* Fe2MnS4 [I-42m]: r²SCAN+rVV10 net magnetic moment 0.00 μB/formula unit
* Cu2(OH)3Cl [P21/m]: r²SCAN+rVV10 net moment 0.00 μB/formula unit
* Ba2NbO6Tl [Fm-3m]: r²SCANh net moment 0.00 μB/formula unit
* SbY3 [P42/n]: r²SCAN+rVV10 net moment per formula unit 0.00 μB
* FeIO [P2/c]: optB88-vdW magnetic moment per formula unit 0.00 μB
* C4H4Mn3O10P2 [P-1]: r²SCAN+U+rVV10 total magnetic moment per formula unit 5.00 μB
* Ir7Si6Y4 [Im-3m]: r2SCAN meta-GGA total spin moment 0.00 μB per formula unit
* F6NiTa [I4/mmm]: DFT (PBEsol) (remark: another spin order may be lower) net magnetic moment 1.00 μB per formula unit